DFT results

When ZnMoTeO6 [P21212] is calculated with r²SCAN+rVV10, the vibrational entropy at 50 K is 17.1 J/(mol K), the vibrational entropy at 100 K is 56.7 J/(mol K), the vibrational entropy at 200 K is 135.0 J/(mol K), the vibrational entropy at 298 K is 198.0 J/(mol K), the vibrational entropy at 600 K is 331.2 J/(mol K) and the vibrational entropy at 1000 K is 440.1 J/(mol K).

We ran r²SCAN+U on Cu2NiF5 [Cmcm] and found that its vibrational entropy at 50 K is 21.6 J/(mol K), its vibrational entropy at 100 K is 68.0 J/(mol K), its vibrational entropy at 200 K is 156.0 J/(mol K), its vibrational entropy at 298 K is 222.4 J/(mol K), its vibrational entropy at 600 K is 352.8 J/(mol K) and its vibrational entropy at 1000 K is 452.8 J/(mol K).

When Zn2SiO4-V [Imma] is calculated with DFT (r2SCAN), the vibrational entropy at 50 K is 5.6 J/(mol K), the vibrational entropy at 100 K is 27.3 J/(mol K), the vibrational entropy at 200 K is 77.7 J/(mol K), the vibrational entropy at 298 K is 122.5 J/(mol K), the vibrational entropy at 600 K is 223.3 J/(mol K) and the vibrational entropy at 1000 K is 306.6 J/(mol K). In experiments on Zn2SiO4 (R-3), the standard entropy is 131.5 J/(mol K) (298 K).

When CaCu5-type NdPt5 is calculated with DFT (r2SCAN), the vibrational entropy at 50 K is 46.2 J/(mol K), the vibrational entropy at 100 K is 113.4 J/(mol K), the vibrational entropy at 200 K is 204.6 J/(mol K), the vibrational entropy at 298 K is 261.6 J/(mol K), the vibrational entropy at 600 K is 364.8 J/(mol K) and the vibrational entropy at 1000 K is 441.0 J/(mol K).

We ran DFT (r2SCAN) on Y6Al2O [Fm-3m] and found that its vibrational entropy at 50 K is 38.7 J/(mol K), its vibrational entropy at 100 K is 118.8 J/(mol K), its vibrational entropy at 200 K is 242.1 J/(mol K), its vibrational entropy at 298 K is 324.0 J/(mol K), its vibrational entropy at 600 K is 476.1 J/(mol K) and its vibrational entropy at 1000 K is 590.4 J/(mol K).

When C15 TaCo2 [Fd-3m] is calculated with DFT (r2SCAN), the vibrational entropy at 50 K is 8.1 J/(mol K), the vibrational entropy at 100 K is 28.8 J/(mol K), the vibrational entropy at 200 K is 66.0 J/(mol K), the vibrational entropy at 298 K is 92.7 J/(mol K), the vibrational entropy at 600 K is 142.8 J/(mol K) and the vibrational entropy at 1000 K is 180.6 J/(mol K).

When MnCr2S4 [C2/m] is calculated with DFT (r2SCAN), the vibrational entropy at 50 K is 9.8 J/(mol K), the vibrational entropy at 100 K is 43.4 J/(mol K), the vibrational entropy at 200 K is 119.0 J/(mol K), the vibrational entropy at 298 K is 177.1 J/(mol K), the vibrational entropy at 600 K is 291.9 J/(mol K) and the vibrational entropy at 1000 K is 379.4 J/(mol K).

When ZnSc2O4 [Fd-3m] is calculated with DFT (r2SCAN), the vibrational entropy at 50 K is 4.9 J/(mol K), the vibrational entropy at 100 K is 23.8 J/(mol K), the vibrational entropy at 200 K is 74.9 J/(mol K), the vibrational entropy at 298 K is 123.2 J/(mol K), the vibrational entropy at 600 K is 228.9 J/(mol K) and the vibrational entropy at 1000 K is 314.3 J/(mol K).

When CaB2C6 [Fmm2] is calculated with DFT (r2SCAN), the vibrational entropy at 50 K is 5.4 J/(mol K), the vibrational entropy at 100 K is 18.9 J/(mol K), the vibrational entropy at 200 K is 50.4 J/(mol K), the vibrational entropy at 298 K is 82.8 J/(mol K), the vibrational entropy at 600 K is 175.5 J/(mol K) and the vibrational entropy at 1000 K is 269.1 J/(mol K).

When Ba3Fe2PtO9 [P6_3mc] is calculated with r²SCAN+U, the vibrational entropy at 50 K is 27 J/(mol K), the vibrational entropy at 100 K is 98 J/(mol K), the vibrational entropy at 200 K is 242 J/(mol K), the vibrational entropy at 298 K is 357 J/(mol K), the vibrational entropy at 600 K is 592 J/(mol K) and the vibrational entropy at 1000 K is 777 J/(mol K).

We ran DFT (r2SCAN) on Ba2HfTiN4 [P4mm] and found that its vibrational entropy at 50 K is 21.6 J/(mol K), its vibrational entropy at 100 K is 64.0 J/(mol K), its vibrational entropy at 200 K is 140.0 J/(mol K), its vibrational entropy at 298 K is 199.2 J/(mol K), its vibrational entropy at 600 K is 323.2 J/(mol K) and its vibrational entropy at 1000 K is 420.8 J/(mol K).

We ran DFT (r2SCAN) on CsWF7 [Pa-3] and found that its vibrational entropy at 50 K is 60.3 J/(mol K), its vibrational entropy at 100 K is 118.8 J/(mol K), its vibrational entropy at 200 K is 205.2 J/(mol K), its vibrational entropy at 298 K is 271.8 J/(mol K), its vibrational entropy at 600 K is 410.4 J/(mol K) and its vibrational entropy at 1000 K is 521.1 J/(mol K).

We ran DFT (r2SCAN) on Sr2AgRuO6 [R3] and found that its vibrational entropy at 50 K is 29 J/(mol K), its vibrational entropy at 100 K is 84 J/(mol K), its vibrational entropy at 200 K is 185 J/(mol K), its vibrational entropy at 298 K is 263 J/(mol K), its vibrational entropy at 600 K is 421 J/(mol K) and its vibrational entropy at 1000 K is 545 J/(mol K).

We ran r²SCAN+rVV10 on NH4F·NH3 [Pca21] and found that its vibrational entropy at 50 K is 11 J/(mol K), its vibrational entropy at 100 K is 33 J/(mol K), its vibrational entropy at 200 K is 76 J/(mol K), its vibrational entropy at 298 K is 112 J/(mol K), its vibrational entropy at 600 K is 196 J/(mol K) and its vibrational entropy at 1000 K is 277 J/(mol K).

We ran r²SCAN+U on orthorhombic CrVO4 and found that its vibrational entropy at 50 K is 3.0 J/(mol K), its vibrational entropy at 100 K is 16.2 J/(mol K), its vibrational entropy at 200 K is 55.2 J/(mol K), its vibrational entropy at 298 K is 92.4 J/(mol K), its vibrational entropy at 600 K is 177.0 J/(mol K) and its vibrational entropy at 1000 K is 248.4 J/(mol K).

We ran DFT (r2SCAN) on Zn2SnGeP4 [I-4] and found that its vibrational entropy at 50 K is 20.8 J/(mol K), its vibrational entropy at 100 K is 68.0 J/(mol K), its vibrational entropy at 200 K is 155.2 J/(mol K), its vibrational entropy at 298 K is 221.6 J/(mol K), its vibrational entropy at 600 K is 352.0 J/(mol K) and its vibrational entropy at 1000 K is 452.0 J/(mol K).

We ran r²SCAN+rVV10 on Ca4P2Te [Fd-3m] and found that its vibrational entropy at 50 K is 28.7 J/(mol K), its vibrational entropy at 100 K is 81.2 J/(mol K), its vibrational entropy at 200 K is 172.2 J/(mol K), its vibrational entropy at 298 K is 234.5 J/(mol K), its vibrational entropy at 600 K is 352.1 J/(mol K) and its vibrational entropy at 1000 K is 440.3 J/(mol K).

We ran DFT (r2SCAN) on Ba2InO3F [P4/nmm] and found that its vibrational entropy at 50 K is 25.2 J/(mol K), its vibrational entropy at 100 K is 75.6 J/(mol K), its vibrational entropy at 200 K is 157.5 J/(mol K), its vibrational entropy at 298 K is 216.3 J/(mol K), its vibrational entropy at 600 K is 329.7 J/(mol K) and its vibrational entropy at 1000 K is 417.2 J/(mol K).

When Hf2TeS6 [C2/m] is calculated with r²SCAN+rVV10, the vibrational entropy at 50 K is 39.6 J/(mol K), the vibrational entropy at 100 K is 99.9 J/(mol K), the vibrational entropy at 200 K is 207.9 J/(mol K), the vibrational entropy at 298 K is 286.2 J/(mol K), the vibrational entropy at 600 K is 435.6 J/(mol K) and the vibrational entropy at 1000 K is 549.0 J/(mol K).

We ran DFT (r2SCAN) on Sr4RuO6 [R-3c] and found that its vibrational entropy at 50 K is 18 J/(mol K), its vibrational entropy at 100 K is 70 J/(mol K), its vibrational entropy at 200 K is 178 J/(mol K), its vibrational entropy at 298 K is 264 J/(mol K), its vibrational entropy at 600 K is 439 J/(mol K) and its vibrational entropy at 1000 K is 575 J/(mol K).

We ran DFT (r2SCAN) on orthorhombic PbZrO3 and found that its vibrational entropy at 50 K is 18.5 J/(mol K), its vibrational entropy at 100 K is 47.0 J/(mol K), its vibrational entropy at 200 K is 98.0 J/(mol K), its vibrational entropy at 298 K is 136.5 J/(mol K), its vibrational entropy at 600 K is 215.5 J/(mol K) and its vibrational entropy at 1000 K is 277.5 J/(mol K).

We ran r²SCAN+rVV10 on Rb2Se3 [Cmc2_1] and found that its vibrational entropy at 50 K is 50.5 J/(mol K), its vibrational entropy at 100 K is 112.0 J/(mol K), its vibrational entropy at 200 K is 189.0 J/(mol K), its vibrational entropy at 298 K is 237.0 J/(mol K), its vibrational entropy at 600 K is 323.0 J/(mol K) and its vibrational entropy at 1000 K is 386.5 J/(mol K).

We ran DFT (r2SCAN) on GdCuO2 [P6_3/mmc] and found that its vibrational entropy at 50 K is 13.6 J/(mol K), its vibrational entropy at 100 K is 36.8 J/(mol K), its vibrational entropy at 200 K is 76.8 J/(mol K), its vibrational entropy at 298 K is 107.2 J/(mol K), its vibrational entropy at 600 K is 169.6 J/(mol K) and its vibrational entropy at 1000 K is 218.8 J/(mol K).

We ran DFT (r2SCAN) on KAgNpS3 [Cmcm] and found that its vibrational entropy at 50 K is 32.4 J/(mol K), its vibrational entropy at 100 K is 84.6 J/(mol K), its vibrational entropy at 200 K is 165.0 J/(mol K), its vibrational entropy at 298 K is 219.6 J/(mol K), its vibrational entropy at 600 K is 321.0 J/(mol K) and its vibrational entropy at 1000 K is 396.6 J/(mol K).